formula; symmetry; system; functional; remark; result
C₂₁H₁₀BrClMnNO₄; P1̄; -; r²SCAN+rVV10; -; "magnitude of the Mn quadrupole coupling constant 25.8 MHz; highest zero-field quadrupole resonance frequency of the Mn nuclei 6.86 MHz; electric field gradient (EFG) Vzz at bromine nuclei 32.8 ×10²¹ V/m²; EFG asymmetry parameter η at the Br site 0.01; magnitude of the Br quadrupole coupling constant 245 MHz; highest zero-field quadrupole resonance frequency of the Br nuclei 123 MHz"
Sr₅MnN₅; C2/m; -; r2SCAN meta-GGA; -; "energy above the convex hull 0.0 meV/atom; cohesive energy Ec 4.13 eV atom⁻¹; density 4.02 g cm⁻³"
K2MnCl4·2H2O; I-42m; -; r²SCAN+U; -; basal-plane hole effective mass 1.8 mₑ
BaCuSb₂; P4/nmm; -; r²SCAN+rVV10; -; "absorptive part of the interband relative permittivity at 3 eV 11; absorptive part of the interband relative permittivity at 5 eV 6.4"
NaClF2; P63/mmc; -; HSE06 hybrid DFT; -; computed VBM–CBM gap 4.20 eV
LaNiAs; P-6m2; -; r2SCAN meta-GGA; -; compression modulus 103 GPa
YHfSb; P4/nmm; -; HSE06 hybrid DFT; -; density of states within about 0.2 eV of the Fermi energy 0.648 states/eV per atom
(4 1 1) BaCu₂Zn₉ surface; I4₁/amd; -; r2SCAN meta-GGA; -; surface energy 1.15 J/m2
RaCu₂O₄; P4/mnc; -; r²SCAN+U; -; formation enthalpy -1.33 eV atom⁻¹
Pb₂S; C2/m; -; r²SCAN+rVV10; -; computed VBM–CBM gap 0.00 eV
NaPbB5O9; P21/c; Mg on Na's site; r²SCAN with HSE06 band edges; further charges may be stable; "(+/0) thermodynamic transition level above the valence band edge 4.19 eV; (+/0) thermodynamic transition level below the conduction band edge 1.75 eV"
NiRhTaO₆; P4₂nm; -; r²SCAN+U and HSE06; -; "ε_inf 10.6; ionic contribution to the dielectric constant 35.9; refractive index n 3.26; Δn 0.079; R (below Eg) 0.282; electronic polarizability volume 17.7 Å³ per formula unit"
ErCd₂; P6/mmm; -; r2SCAN meta-GGA; -; minimum site-exchange energy of two unlike atoms 1.50 eV
LaInOSe₂; P4/nmm; -; r2SCAN meta-GGA; -; volume 23.1 A^3/atom
(3 0 1̄) HgCdTe₂ surface; Cm; outermost layer HgCdTe₂, subsurface HgCdTe₂, from the bulk band edges; HSE06 hybrid DFT; -; surface ionization energy 5.46 eV
SrZnBi₂; I4/mmm; n-type carriers; r²SCAN+SOC; The undoped crystal's own electrons and holes change the coefficient by 10 μV/K or more up to 10²⁰ per cm³ at 300 K, up to 10²¹ at 600 K and up to 10²¹ at 900 K, and the second set's often at heavier doping and lower temperature too. Those values hang on the overlap, and on giving electrons and holes the same relaxation time. r2SCAN can close a real gap. HSE06 gives these bands no gap; "maximum power factor divided by relaxation time at 300 K 79 ×10¹⁰ W/(m K² s); maximum power factor divided by relaxation time at 600 K 120 ×10¹⁰ W/(m K² s); maximum power factor divided by relaxation time at 900 K 100 ×10¹⁰ W/(m K² s)"
Na₂TlNbS₄; Fmm2; -; r²SCAN+rVV10; -; "energy above the convex hull 18 meV/atom; cohesive energy Ec 4.08 eV atom⁻¹; density 4.02 g cm⁻³; formation energy per atom including spin-orbit coupling -1.095 eV atom⁻¹"
(1 0 0) TaMo₂B₂ surface; P4/mbm; outermost layer Mo, subsurface B; r2SCAN meta-GGA; -; mean of the two principal surface stresses (tension positive) 3.1 N/m
RbPuSnSe₃; P2₁/m; -; r²SCAN+rVV10; -; "energy above the convex hull 38 meV/atom; cohesive energy Ec 4.02 eV atom⁻¹; density 5.65 g cm⁻³; formation energy per atom including spin-orbit coupling -1.318 eV atom⁻¹"
Rh₃In₂S₂ shandite; -; neutral missing S atom (v_S), S-rich; r2SCAN meta-GGA; -; energy of formation 2.79 eV
KSrIrH₆; F4̄3m; -; HSE06+BSE; -; "energy of the lowest optically active exciton 3.783 eV; real part of the complex refractive index at 589 nm with excitonic effects 2.080"
Cd₂Sn₂SbP₃; C2; -; r²SCAN+rVV10; -; largest eigenvalue of κ_lat (r2SCAN, phonon BTE, T = 300 K) 9.32 W/mK
Ni2Pd6Au3; P-1; -; r2SCAN meta-GGA; -; "ħω_p 4.33 eV; √⟨v_F²⟩ 4.31 ×10⁵ m/s; resistivity–mean free path product (ρλ) 14.4 ×10⁻¹⁶ Ω m²; plasma frequency along the direction where it is lowest 3.90 eV; max. plasma freq. 4.75 eV; best-axis ρλ 12.0 ×10⁻¹⁶ Ω m²"
Rb₂CaMnCl₆; Fm3̄m; -; r²SCAN+U+rVV10; -; "energy above the convex hull 10 meV/atom; density 2.87 g cm⁻³"